AmRu2P2 (I4/mmm); r²SCAN; formation energy -1.0 eV per atom
CoPdNi (P3m1); r²SCAN (remark: doubtful: it includes the strain energy of another functional's geometry); formation energy 0.1 eV per atom
danburite (CaSi2B2O8); r²SCAN; formation energy -3.0 eV per atom
RbNa2Mn3P3 (P4/nmm); r²SCAN; formation energy -0.7 eV per atom
KNa2CuO2 (C2/m); r2SCAN+rVV10; formation energy -1.3 eV per atom
ScPd5H4 (Cmmm); r²SCAN; formation energy -0.4 eV per atom
high-pressure rhombohedral KO3Cl; MS2; formation energy -0.7 eV per atom [experiment: KO3Cl (monoclinic, P21/m): formation enthalpy -93.5 kcal/mol (298 K)]
Y2ScH3Te3 (P-62m); r2SCAN+rVV10; formation energy -1.3 eV per atom